First-principles data

- zinc-blende ZnS in F-43m, Bi substituting for S, 1 in 16: DFT-LDA computed widest gap near the Fermi level 1.241 eV, computed gap between filled and empty levels 0.000 eV; vs experiment: undoped ZnS (sphalerite, F-43m): band gap = 3.6 eV (at Γ)